Simulation summary

At the RPBE level, tetragonal GdNi$_{2}$Ge$_{2}$(103) in I4/mmm shows a RPBE ΔE$_{ads}$(*O) of -0.846 eV.